Computed values

With r2SCAN+rVV10, we obtain for a randomly substituted solid solution of Te1−xSx (x = 0.253) [P3121] a mixing energy of 37.5 meV/atom, an interaction parameter Ω of 0.199 eV per shared site, a ρ_calc of 5.37 g/cc and a (V − V_Vegard)/V_Vegard of 0.6 %. Calculations on a randomly substituted solid solution of ZnxPd1−xS (x = 0.733) [F-43m] with r2SCAN yield a mixing energy of 47.6 meV/atom, an interaction parameter Ω of 0.487 eV per shared site, a net spin magnetization of 0.04 μ_B/atom, a ρ_calc of 4.67 g/cc and a (V − V_Vegard)/V_Vegard of -1.4 %. Calculations on a random alloy of Cr0.75Ni0.25B [Cmcm] with r2SCAN yield a mixing energy of 44.6 meV/atom, an interaction parameter Ω of 0.476 eV per shared site, a ρ_calc of 6.48 g/cc and a (V − V_Vegard)/V_Vegard of 1.0 %. Calculations on a randomly substituted solid solution of BexZn1−xSiN2 (x = 0.25) [Pna21] with r2SCAN yield a mixing energy of 30.2 meV/atom, an interaction parameter Ω of 0.645 eV per shared site, a ρ_calc of 4.55 g/cc and a (V − V_Vegard)/V_Vegard of 0.4 %.